First-principles data

When BaTaO3 (Pm-3m) is calculated with DFT-PBEsol, the unit-cell volume is 67.42 Å³ and the number of atoms in the cell is 5.